DFT (r2SCAN) run on ZrPd8Cu2 (C2/m, No. 12) finished: electrons per atom (filled shells, Zr 4d) = 2.7, band centre from the Fermi level (filled shells, Zr 4d) = -3.22 eV, electrons per atom (filled shells, Pd 4d) = 9.3, band centre from the Fermi level (filled shells, Pd 4d) = -2.70 eV, electrons per atom (filled shells, Cu 3d) = 9.8, band centre from the Fermi level (filled shells, Cu 3d) = -2.09 eV
r²SCAN+rVV10 run on C16H12Cl2O2S (P-1) finished: electrons per atom (filled shells, C 2p) = 2.8, band centre from the valence band top (filled shells, C 2p) = -5.10 eV, electrons per atom (filled shells, H 1s) = 0.7, band centre from the valence band top (filled shells, H 1s) = -5.77 eV, electrons per atom (filled shells, O 2p) = 4.5, band centre from the valence band top (filled shells, O 2p) = -4.22 eV
DFT (r2SCAN) run on La2H4Po (R-3m, No. 166) finished: electrons per atom (filled shells, Po 6p) = 4.4, band centre from the valence band top (filled shells, Po 6p) = -1.57 eV
DFT (r2SCAN) run on BaCuSn4 (Cmcm, No. 63) finished: electrons per atom (filled shells, Sn 5p) = 2.8, band centre from the Fermi level (filled shells, Sn 5p) = -2.91 eV
DFT (r2SCAN) run on ScVSn (P4/nmm) finished: electrons per atom (filled shells, Sc 3d) = 1.8, band centre from the Fermi level (filled shells, Sc 3d) = -1.52 eV, electrons per atom (filled shells, V 3d) = 3.9, band centre from the Fermi level (filled shells, V 3d) = -1.34 eV, electrons per atom (filled shells, Sn 5s) = 1.4, band centre from the Fermi level (filled shells, Sn 5s) = -7.88 eV
DFT (r2SCAN) run on FeRuAlSi (F-43m, No. 216) finished: electrons per atom (filled shells, Si 3p) = 2.7, band centre from the Fermi level (filled shells, Si 3p) = -4.79 eV
DFT (r2SCAN) run on Mn2Co5Ga3 (R-3m) finished: electrons per atom (filled shells, Ga 4p) = 2.6, band centre from the Fermi level (filled shells, Ga 4p) = -3.95 eV
DFT (r2SCAN) run on AlTi4N3 MAX phase finished: electrons per atom (filled shells, Al 3p) = 2.3, band centre from the Fermi level (filled shells, Al 3p) = -3.03 eV, electrons per atom (filled shells, Ti 3d) = 2.6, band centre from the Fermi level (filled shells, Ti 3d) = -3.24 eV, electrons per atom (filled shells, N 2p) = 4.2, band centre from the Fermi level (filled shells, N 2p) = -5.61 eV
DFT (r2SCAN) run on LaAcNb2O8 (I-4, No. 82) finished: electrons per atom (filled shells, Ac 5f) = 0.4, band centre from the valence band top (filled shells, Ac 5f) = -1.79 eV, electrons per atom (filled shells, Nb 4d) = 2.6, band centre from the valence band top (filled shells, Nb 4d) = -2.93 eV, electrons per atom (filled shells, O 2p) = 4.8, band centre from the valence band top (filled shells, O 2p) = -1.74 eV
DFT (r2SCAN) run on GdZnSbO (P4/nmm, No. 129) finished: electrons per atom (filled shells, Sb 5s) = 1.7, band centre from the valence band top (filled shells, Sb 5s) = -9.70 eV, electrons per atom (filled shells, Sb 5p) = 4.4, band centre from the valence band top (filled shells, Sb 5p) = -2.92 eV, electrons per atom (filled shells, O 2p) = 4.8, band centre from the valence band top (filled shells, O 2p) = -4.91 eV
DFT (r2SCAN) run on Pt12ZnSn3 (P4/mmm, No. 123) finished: electrons per atom (filled shells, Sn 5p) = 2.5, band centre from the Fermi level (filled shells, Sn 5p) = -5.27 eV
DFT (r2SCAN) run on ScRu3Ga2 (P-3m1, No. 164) finished: electrons per atom (filled shells, Sc 3d) = 1.8, band centre from the Fermi level (filled shells, Sc 3d) = -2.22 eV, electrons per atom (filled shells, Ru 4d) = 7.4, band centre from the Fermi level (filled shells, Ru 4d) = -1.91 eV, electrons per atom (filled shells, Ga 4s) = 1.0, band centre from the Fermi level (filled shells, Ga 4s) = -7.08 eV
DFT (r2SCAN) run on Ca2Pd2Pt2As3 (I-4m2) finished: electrons per atom (filled shells, As 4p) = 3.9, band centre from the Fermi level (filled shells, As 4p) = -4.04 eV
DFT (r2SCAN) run on Lu2GeO5 (P21/c) finished: electrons per atom (filled shells, Ge 4p) = 1.0, band centre from the valence band top (filled shells, Ge 4p) = -3.90 eV, electrons per atom (filled shells, O 2p) = 5.0, band centre from the valence band top (filled shells, O 2p) = -2.11 eV
DFT (r2SCAN) run on NpFeCoP2 (I-4m2) finished: electrons per atom (filled shells, Np 6d) = 2.5, electrons per atom (filled shells, Np 5f) = 4.2, band centre from the Fermi level (filled shells, Np 5f) = -1.02 eV, electrons per atom (filled shells, Fe 3d) = 7.1, band centre from the Fermi level (filled shells, Fe 3d) = -2.21 eV, electrons per atom (filled shells, Co 3d) = 8.0
DFT (r2SCAN) run on ErZn3 (Pnma, No. 62) finished: electrons per atom (filled shells, Er 5d) = 2.9, band centre from the Fermi level (filled shells, Er 5d) = -2.11 eV, electrons per atom (filled shells, Zn 3d) = 9.9, band centre from the Fermi level (filled shells, Zn 3d) = -7.36 eV